{"formula": "Ga₂Sr₃Si", "sg": "Pnma, orthorhombic", "xc": "r²SCAN", "hull distance [meV atom⁻¹]": 83, "cohesive energy per atom [eV/atom]": 3.07, "electronic density of states at the Fermi level N(EF) [per eV per atom]": 0.59, "bare linear specific-heat coefficient γb [mJ/(mol K²)]": 8.40, "density ρ [g/cm^3]": 3.91}
{"formula": "Ba₂GeBiAs", "sg": "P2₁/m, monoclinic", "xc": "r2SCAN+rVV10", "hull distance [meV atom⁻¹]": 62, "cohesive energy per atom [eV/atom]": 3.76, "electronic density of states at the Fermi level N(EF) [per eV per atom]": 0.13, "bare linear specific-heat coefficient γb [mJ/(mol K²)]": 1.50, "density ρ [g/cm^3]": 5.78, "energy of formation including the spin-orbit interaction [eV/atom]": -0.937}
{"formula": "Hf2Mn3Ni", "sg": "R-3m", "xc": "r²SCAN", "hull distance [meV atom⁻¹]": 13, "cohesive energy per atom [eV/atom]": 4.77, "electronic density of states at the Fermi level N(EF) [per eV per atom]": 0.66, "bare linear specific-heat coefficient γb [mJ/(mol K²)]": 9.42, "density ρ [g/cm^3]": 10.39, "energy of formation including the spin-orbit interaction [eV/atom]": -0.262}
{"formula": "Bi₂Pd₇Y", "sg": "I4/mmm, tetragonal", "xc": "r²SCAN", "hull distance [meV atom⁻¹]": 52, "cohesive energy per atom [eV/atom]": 4.20, "electronic density of states at the Fermi level N(EF) [per eV per atom]": 0.27, "bare linear specific-heat coefficient γb [mJ/(mol K²)]": 6.4, "density ρ [g/cm^3]": 10.74, "energy of formation including the spin-orbit interaction [eV/atom]": -0.428}
{"formula": "AuGeP₂", "sg": "I4̄2d, tetragonal", "xc": "r²SCAN", "hull distance [meV atom⁻¹]": 133, "cohesive energy per atom [eV/atom]": 3.52, "electronic density of states at the Fermi level N(EF) [per eV per atom]": 0.49, "bare linear specific-heat coefficient γb [mJ/(mol K²)]": 4.64, "density ρ [g/cm^3]": 6.64, "energy of formation including the spin-orbit interaction [eV/atom]": -0.019}
{"formula": "ZnPd₂Ba₄", "sg": "Cm, monoclinic", "xc": "r²SCAN", "hull distance [meV atom⁻¹]": 65, "cohesive energy per atom [eV/atom]": 2.93, "electronic density of states at the Fermi level N(EF) [per eV per atom]": 0.60, "bare linear specific-heat coefficient γb [mJ/(mol K²)]": 9.80, "density ρ [g/cm^3]": 5.23}
{"formula": "V₂PdTe₆", "sg": "C2/m, monoclinic", "xc": "r2SCAN+rVV10", "hull distance [meV atom⁻¹]": 156, "cohesive energy per atom [eV/atom]": 3.58, "electronic density of states at the Fermi level N(EF) [per eV per atom]": 0.27, "bare linear specific-heat coefficient γb [mJ/(mol K²)]": 5.76, "density ρ [g/cm^3]": 7.06, "energy of formation including the spin-orbit interaction [eV/atom]": -0.319}
{"formula": "Ir₂VNb₅", "sg": "P4̄m2, tetragonal", "xc": "r²SCAN", "hull distance [meV atom⁻¹]": 33, "cohesive energy per atom [eV/atom]": 6.85, "electronic density of states at the Fermi level N(EF) [per eV per atom]": 0.56, "bare linear specific-heat coefficient γb [mJ/(mol K²)]": 10.48, "density ρ [g/cm^3]": 11.32, "energy of formation including the spin-orbit interaction [eV/atom]": -0.478}
{"formula": "Hf2ZrCo4Si4", "sg": "Immm", "xc": "r²SCAN", "hull distance [meV atom⁻¹]": 16, "cohesive energy per atom [eV/atom]": 5.85, "electronic density of states at the Fermi level N(EF) [per eV per atom]": 0.42, "bare linear specific-heat coefficient γb [mJ/(mol K²)]": 10.8, "density ρ [g/cm^3]": 8.70, "energy of formation including the spin-orbit interaction [eV/atom]": -0.763}
{"formula": "SnIn₅Mg₄", "sg": "P4/mmm, tetragonal", "xc": "r²SCAN", "hull distance [meV atom⁻¹]": 70, "cohesive energy per atom [eV/atom]": 2.29, "electronic density of states at the Fermi level N(EF) [per eV per atom]": 0.42, "bare linear specific-heat coefficient γb [mJ/(mol K²)]": 10.0, "density ρ [g/cm^3]": 5.57, "energy of formation including the spin-orbit interaction [eV/atom]": -0.077}
{"formula": "Ga₂Cu₉Ge", "sg": "P4/mmm, tetragonal", "xc": "r²SCAN", "hull distance [meV atom⁻¹]": 22, "cohesive energy per atom [eV/atom]": 3.77, "electronic density of states at the Fermi level N(EF) [per eV per atom]": 0.28, "bare linear specific-heat coefficient γb [mJ/(mol K²)]": 8.0, "density ρ [g/cm^3]": 8.88}
{"formula": "Sr2Pd3Sn4", "sg": "Fmmm", "xc": "r²SCAN", "hull distance [meV atom⁻¹]": 125, "cohesive energy per atom [eV/atom]": 3.82, "electronic density of states at the Fermi level N(EF) [per eV per atom]": 0.49, "bare linear specific-heat coefficient γb [mJ/(mol K²)]": 10.35, "density ρ [g/cm^3]": 7.40, "energy of formation including the spin-orbit interaction [eV/atom]": -0.606}
{"formula": "LaBa₂O₃", "sg": "Immm, orthorhombic", "xc": "r²SCAN", "hull distance [meV atom⁻¹]": 60, "cohesive energy per atom [eV/atom]": 5.62, "electronic density of states at the Fermi level N(EF) [per eV per atom]": 0.27, "bare linear specific-heat coefficient γb [mJ/(mol K²)]": 3.78, "density ρ [g/cm^3]": 6.53}
{"formula": "Pd2AgGa8", "sg": "C2/m", "xc": "r²SCAN", "hull distance [meV atom⁻¹]": 103, "cohesive energy per atom [eV/atom]": 3.22, "electronic density of states at the Fermi level N(EF) [per eV per atom]": 0.28, "bare linear specific-heat coefficient γb [mJ/(mol K²)]": 7.2, "density ρ [g/cm^3]": 7.44}
{"formula": "NbLa₆O₁₂", "sg": "R3̄, rhombohedral", "xc": "r²SCAN", "hull distance [meV atom⁻¹]": 51, "cohesive energy per atom [eV/atom]": 6.86, "electronic density of states at the Fermi level N(EF) [per eV per atom]": 0.52, "bare linear specific-heat coefficient γb [mJ/(mol K²)]": 23.2, "density ρ [g/cm^3]": 6.08}
{"formula": "Rh2GeSb", "sg": "P21/m", "xc": "r²SCAN", "hull distance [meV atom⁻¹]": 17, "cohesive energy per atom [eV/atom]": 4.88, "electronic density of states at the Fermi level N(EF) [per eV per atom]": 0.17, "bare linear specific-heat coefficient γb [mJ/(mol K²)]": 1.60, "density ρ [g/cm^3]": 9.80, "energy of formation including the spin-orbit interaction [eV/atom]": -0.546}